Ta4V2Ga3C3 (C2/c) was studied in r²SCAN, where its energy above the hull (EAH) equals 11 meV per atom, its cohesive energy per atom equals 6.62 eV atom⁻¹, its density of states at the Fermi energy equals 0.48 per eV per atom, its unenhanced Sommerfeld coefficient γ equals 13.7 mJ/(mol K²), its D_calc equals 11.07 g cm⁻³ and its formation energy with SOC equals -0.571 eV atom⁻¹.
Within r²SCAN+rVV10, Sr6SbSe4 (Cmcm) is found to have an energy above the hull (EAH) of 45 meV per atom, a cohesive energy per atom of 4.29 eV atom⁻¹, a density of states at the Fermi energy of 0.02 per eV per atom, an unenhanced Sommerfeld coefficient γ of 0.6 mJ/(mol K²), a D_calc of 4.41 g cm⁻³ and a formation energy with SOC of -1.987 eV atom⁻¹.
Within r²SCAN, LaPdAgIn (R3m) is found to have an energy above the hull (EAH) of 72 meV per atom, a cohesive energy per atom of 3.92 eV atom⁻¹, a density of states at the Fermi energy of 0.93 per eV per atom, an unenhanced Sommerfeld coefficient γ of 8.80 mJ/(mol K²) and a D_calc of 8.27 g cm⁻³.
Within r²SCAN, LaCoNiP2 (I-4m2) is found to have an energy above the hull (EAH) of 10 meV per atom, a cohesive energy per atom of 5.05 eV atom⁻¹, a density of states at the Fermi energy of 0.42 per eV per atom, an unenhanced Sommerfeld coefficient γ of 4.95 mJ/(mol K²) and a D_calc of 6.56 g cm⁻³.
Within r²SCAN, Ca2NiPd3Ge4 (P-4m2) is found to have an energy above the hull (EAH) of 54 meV per atom, a cohesive energy per atom of 4.30 eV atom⁻¹, a density of states at the Fermi energy of 0.47 per eV per atom, an unenhanced Sommerfeld coefficient γ of 11.0 mJ/(mol K²) and a D_calc of 6.81 g cm⁻³.
MgLaNi2P2 (P-3m1) was studied in PBEsol+DMFT, where its coefficient of the T-linear term in the electronic heat capacity equals 8.178 mJ/(mol K²).
MgHf5Ru6 (Immm) was studied in r²SCAN, where its energy above the hull (EAH) equals 0.0 meV per atom, its cohesive energy per atom equals 6.69 eV atom⁻¹, its density of states at the Fermi energy equals 0.34 per eV per atom, its unenhanced Sommerfeld coefficient γ equals 9.6 mJ/(mol K²), its D_calc equals 12.79 g cm⁻³ and its formation energy with SOC equals -0.756 eV atom⁻¹.
Within r²SCAN, La2MnPt3Si4 (P-4m2) is found to have an energy above the hull (EAH) of 0.0 meV per atom, a cohesive energy per atom of 5.76 eV atom⁻¹, a density of states at the Fermi energy of 0.38 per eV per atom, an unenhanced Sommerfeld coefficient γ of 9.0 mJ/(mol K²), a D_calc of 9.33 g cm⁻³ and a formation energy with SOC of -1.080 eV atom⁻¹.
Within PBEsol+DMFT, NiZn2O4 (Imma) (-2.25% biaxial strain in the (010) plane) is found to have a coefficient of the T-linear term in the electronic heat capacity of 14.294 mJ/(mol K²).
La2ZnGa3Al4 (P-4m2) was studied in r²SCAN, where its energy above the hull (EAH) equals 26 meV per atom, its cohesive energy per atom equals 3.74 eV atom⁻¹, its density of states at the Fermi energy equals 0.39 per eV per atom, its unenhanced Sommerfeld coefficient γ equals 9.2 mJ/(mol K²) and its D_calc equals 5.39 g cm⁻³.
Within r²SCAN+rVV10, Ni2VTeSe2 (P2_1/m) is found to have an energy above the hull (EAH) of 77 meV per atom, a cohesive energy per atom of 4.26 eV atom⁻¹, a density of states at the Fermi energy of 0.44 per eV per atom, an unenhanced Sommerfeld coefficient γ of 6.30 mJ/(mol K²), a D_calc of 6.44 g cm⁻³ and a formation energy with SOC of -0.482 eV atom⁻¹.
ZrTiZnIn (P4mm) was studied in PBEsol+DMFT, where its coefficient of the T-linear term in the electronic heat capacity equals 10.848 mJ/(mol K²).
Within PBEsol+DMFT, Ta3MoO6 (R3) (on the lattice of V3MoO6) is found to have a coefficient of the T-linear term in the electronic heat capacity of 11.72 mJ/(mol K²).
Within r²SCAN+rVV10, C5HF4N (Pnma) is found to have a 50 K vibrational entropy of 29 J/(mol K), a 100 K vibrational entropy of 64 J/(mol K), a 200 K vibrational entropy of 122 J/(mol K), a 298 K vibrational entropy of 172 J/(mol K), a 600 K vibrational entropy of 292 J/(mol K) and a 1000 K vibrational entropy of 406 J/(mol K).
CoCu4In3 (P3m1) was studied in PBEsol+DMFT, where its coefficient of the T-linear term in the electronic heat capacity equals 22.272 mJ/(mol K²).
HfNb3Mo3Al (R3) was studied in PBEsol+DMFT, where its coefficient of the T-linear term in the electronic heat capacity equals 10.200 mJ/(mol K²).
HfZrIr (Pnma) was studied in r²SCAN, where its energy above the hull (EAH) equals 0.0 meV per atom, its cohesive energy per atom equals 7.20 eV atom⁻¹, its density of states at the Fermi energy equals 0.72 per eV per atom, its unenhanced Sommerfeld coefficient γ equals 5.10 mJ/(mol K²), its D_calc equals 12.66 g cm⁻³ and its formation energy with SOC equals -0.822 eV atom⁻¹.
YCoAl5 (P4/mmm) was studied in PBEsol+DMFT, where its coefficient of the T-linear term in the electronic heat capacity equals 4.746 mJ/(mol K²).
Within r²SCAN, NiCuAl (Cmcm) is found to have an energy above the hull (EAH) of 37 meV per atom, a cohesive energy per atom of 4.46 eV atom⁻¹, a density of states at the Fermi energy of 0.26 per eV per atom, an unenhanced Sommerfeld coefficient γ of 1.83 mJ/(mol K²) and a D_calc of 7.07 g cm⁻³.
Within r²SCAN, ScMnRuSi2 (I-4m2) is found to have an energy above the hull (EAH) of 18 meV per atom, a cohesive energy per atom of 5.32 eV atom⁻¹, a density of states at the Fermi energy of 0.31 per eV per atom, an unenhanced Sommerfeld coefficient γ of 3.70 mJ/(mol K²) and a D_calc of 5.57 g cm⁻³.
AgCuHgSnTe4 (I-4) was studied in r²SCAN+rVV10, where its energy above the hull (EAH) equals 10 meV per atom, its cohesive energy per atom equals 2.85 eV atom⁻¹, its density of states at the Fermi energy equals 0.02 per eV per atom, its unenhanced Sommerfeld coefficient γ equals 0.48 mJ/(mol K²), its D_calc equals 6.61 g cm⁻³ and its formation energy with SOC equals -0.154 eV atom⁻¹.
SrCu6Sb4 (P-6) was studied in r²SCAN, where its energy above the hull (EAH) equals 126 meV per atom, its cohesive energy per atom equals 3.32 eV atom⁻¹, its density of states at the Fermi energy equals 0.38 per eV per atom, its unenhanced Sommerfeld coefficient γ equals 9.9 mJ/(mol K²), its D_calc equals 7.65 g cm⁻³ and its formation energy with SOC equals -0.101 eV atom⁻¹.
Cr2Co5Ni (I4/mmm) was studied in PBEsol+DMFT, where its coefficient of the T-linear term in the electronic heat capacity equals 47.184 mJ/(mol K²).
CrSnO2 (R-3m) was studied in r²SCAN+U, where its energy above the hull (EAH) equals 95 meV per atom, its density of states at the Fermi energy equals 0.10 per eV per atom, its unenhanced Sommerfeld coefficient γ equals 0.92 mJ/(mol K²), its D_calc equals 6.33 g cm⁻³ and its formation energy with SOC equals -1.754 eV atom⁻¹.